First-principles data

| formula | space group | method | valence spin splitting [meV] | conduction spin splitting [meV] |
|---|---|---|---|---|
| Rb6ZnS4 | P6_3mc, No. 186 | r2SCAN+SOC | 12 | 0.00 |